{"compound": "Ge6Ta2V", "space_group": "#21", "method": "r2SCAN+rVV10", "average volume per atom [Å^3/atom]": 15.5}
{"compound": "Ni7ZnP2", "space_group": "I4/mmm", "method": "r²SCAN", "modulus of rigidity (G) [GPa]": 82.8, "modulus of elasticity in tension [GPa]": 218, "Poisson ratio (ν)": 0.32, "crystal density [g/cm3]": 7.85, "K [GPa]": 199, "elastic anisotropy (universal index)": 0.13}
{"compound": "Ca2MgO6W", "space_group": "#14", "method": "r²SCAN", "mean Bader basin volume V_Bader of Ca [Å3]": 11.4, "mean Bader basin volume V_Bader of Mg [Å3]": 4.5, "mean Bader basin volume V_Bader of W [Å3]": 8.4, "mean Bader basin volume V_Bader of O [Å3]": 13.3}
{"compound": "YPd5Ag2", "space_group": "I4/mmm", "method": "r²SCAN", "remark": "metallic, and in good metals electrons carry most of the heat", "K/μ": 2.96, "P-wave velocity VP [km s⁻¹]": 4.35, "transverse acoustic velocity [km s⁻¹]": 2.10, "Debye-averaged speed of sound [km s⁻¹]": 2.36, "Debye temperature θD [K]": 275, "minimum lattice thermal conductivity [W/(m K)]": 0.73}